First-principles data

HSE06 gives tetragonal Mo3WTa in #107 an energy of formation of -0.1 eV/atom.